Calculated properties

According to r2SCAN+D3(BJ)-ATM, Cu4Ge2SeS5 (P1) has a unit cell volume (12 atoms) of 222.6 Å³.

According to r2SCAN+U, K2Na4Co2O5 (P42/mnm) has a unit cell volume (26 atoms) of 407.9 Å³ and a volume per atom of 15.69 Å³.